First-principles data

DFT-HSE06 gives CuK2BrCl6 (#139) a unit cell volume of 601.5 Å³ and a number of formula units Z of 2.
DFT-r2SCAN predicts that Cu23BeAl8 (Fm-3m) has a volume of the unit cell (128 atoms) of 1535 Å³.
DFT-r2SCAN gives sodium sulfide (NaS3) (#44) a conventional cell volume of 186.1 Å³, a number of atoms in the cell of 8 and a volume per atom of 23.27 Å³.
PET-OMAD-S (machine-learned potential) gives FeB-type HfSi a unit cell volume of 133.8 Å³ and a number of atoms in the cell of 8.